r²SCAN+rVV10 with HSE06 band edges predicts that a gallium(II) sulfide/tin diselenide van der Waals heterostructure has a conduction band discontinuity ΔEc (positive if higher in GaS) of 1.522 eV.